Computed values

At the r2SCAN+D3(BJ) level, ReSSe in Cm shows a mean distance from the Re site to its 6 nearest neighbours of 2.462 Å.